First-principles data

With r²SCAN, we obtain for K2PtH6 [Fm-3m] a SOC-corrected cohesive energy of 2.80 eV atom⁻¹.
Calculations on C8H18Cl2N6O4Pt [No. 2] with r²SCAN+rVV10 yield a SOC-corrected cohesive energy of 4.36 eV atom⁻¹.
With r²SCAN, we obtain for the potassium sodium hafnium sulfide K3NaHf2S6 [No. 12] a SOC-corrected cohesive energy of 4.51 eV atom⁻¹.
Calculations on the lanthanum copper platinum oxide La2CuPtO6 [No. 12] with r²SCAN yield a SOC-corrected cohesive energy of 5.64 eV atom⁻¹.
Calculations on K2PtF6 (potassium hexafluoroplatinate) [No. 164] with r²SCAN yield a SOC-corrected cohesive energy of 3.75 eV atom⁻¹.
Calculations on La2HfVN5 [Cmc21] with r²SCAN yield a SOC-corrected cohesive energy of 6.30 eV atom⁻¹.
Calculations on ScTaAl4 [F-43m] with r²SCAN yield a SOC-corrected cohesive energy of 4.71 eV atom⁻¹.
Calculations on IrKH2Cl8 [No. 2] with r²SCAN+rVV10 yield a SOC-corrected cohesive energy of 2.80 eV atom⁻¹.
Calculations on intermetallic ZrRuIrAl [No. 216] with r²SCAN yield a SOC-corrected cohesive energy of 6.38 eV atom⁻¹.
With r²SCAN, we obtain for the lanthanum scandium tantalum oxide La2ScTaO7 [No. 74] a SOC-corrected cohesive energy of 7.22 eV atom⁻¹.
Calculations on the potassium sodium iridium oxide K3NaIrO6 [No. 167] with r²SCAN yield a SOC-corrected cohesive energy of 3.76 eV atom⁻¹.